compound	symmetry	method	remark	result
BaPbAl4Te8	P422	DFT-PBE	-	unit cell volume 483.3 Å³; number of formula units Z 1; volume per atom 34.52 Å³
RbCdYF6	P312	DFT (LDA)	-	unit cell volume 166.9 Å³; number of formula units Z 1
V6CrOsRu4	Immm	hybrid DFT (HSE06)	-	unit cell volume 310.5 Å³; number of formula units Z 2
K2TaNbO6	Fm-3m	PET-MAD-S 1.6+D3(BJ) (machine-learned potential)	-	unit cell volume 507.0 Å³; number of atoms in the cell 40
LuZnGaO4	P2/m	r2SCANh	-	unit cell volume (14 atoms) 166.2 Å³
ZrSc2Pt3Pd3In3	Imm2	hybrid DFT (HSE06)	-	unit cell volume 423.1 Å³; number of atoms in the cell 24; volume per atom 17.63 Å³
Al6N5As	Pm	DFT-PBEsol	-	unit cell volume (Z = 1) 144.2 Å³
C20H12Cl2N4O4	Cc	rVV10	-	unit cell volume 1768 Å³; number of atoms in the cell 168
Sc5GeTa18S36	P312	r2SCAN+rVV10	-	unit cell volume 1119 Å³; number of formula units Z 1; volume per atom 18.65 Å³
TiTaIr4	F-43m	MACE-MPA-0 (machine-learned potential)	-	unit cell volume 383.4 Å³; number of atoms in the cell 24
BiCuVO6	Pc	r2SCAN+rVV10	-	unit cell volume 202.5 Å³; number of formula units Z 2
β-BeO	-	PBEsol+D3(BJ)	-	unit cell volume 55.97 Å³; number of atoms in the cell 8
rocksalt BaTe	Fm-3m	DFT-PBE	-	unit cell volume (Z = 4) 352.5 Å³
Tc3Sb3As4	Im-3m	r2SCAN+rVV10	-	unit cell volume 742.4 Å³; number of formula units Z 4; volume per atom 18.56 Å³
Se	P3_121	PBEsol+D3(BJ)	-	unit cell volume 66.64 Å³; number of atoms in the cell 3; volume per atom 22.21 Å³
Ba2Sr2InGa3Al4	I4mm	PET-OMat-S (machine-learned potential)	-	unit cell volume (24 atoms) 675.8 Å³; volume per atom 28.16 Å³
LuFe2GeC	Cmcm	DFT (r2SCAN)	-	unit cell volume (Z = 4) 273.0 Å³; volume per atom 13.65 Å³
CaHf2P3	P-3m1	DFT (r2SCAN)	-	unit cell volume (6 atoms) 118.6 Å³
ZrPdNiAl	F-43m	hybrid DFT (HSE06)	-	unit cell volume (Z = 4) 246.0 Å³; volume per atom 15.38 Å³
Be2TeSe	P-4m2	r2SCAN+rVV10	-	unit cell volume 78.72 Å³; number of atoms in the cell 4
Fe7Co	Fm-3m	DFT-PBEsol	doubtful	unit cell volume (32 atoms) 321.1 Å³; volume per atom 10.03 Å³
Ti4Si	C2/m	DFT (r2SCAN)	-	unit cell volume (160 atoms) 2589 Å³
In2Al2P3Sb	Amm2	vdW-DF-cx	-	unit cell volume 406.4 Å³; number of formula units Z 2
Sr12Ga6Al	Im-3	DFT (r2SCAN)	-	unit cell volume (Z = 2) 1404 Å³
TiNb3C2As2	P3m1	DFT (r2SCAN)	-	unit cell volume 112.5 Å³; number of formula units Z 1
Al4Zr2C5	R-3m	DFT-PBEsol	-	unit cell volume (hexagonal axes, 33 atoms) 392.3 Å³
Ti5C2N3	R-3m	DFT-PBEsol	-	unit cell volume (hexagonal axes, 30 atoms) 285.9 Å³; volume per atom 9.532 Å³
Ca2CuSe3	P4/nmm	DFT (r2SCAN)	-	unit cell volume (Z = 2) 299.6 Å³
RbKPtSe2	Imm2	r2SCAN+rVV10	-	unit cell volume 276.4 Å³; number of formula units Z 2
BaNiGe2	Cmcm	DFT (r2SCAN)	-	unit cell volume (Z = 4) 348.3 Å³
Ca3ZnSc3S8	R-3m	DFT (r2SCAN)	-	unit cell volume (hexagonal axes) 941.9 Å³; number of atoms in the cell 45
RuIrCuZn	F-43m	DFT-PBEsol	-	unit cell volume (16 atoms) 212.0 Å³; volume per atom 13.25 Å³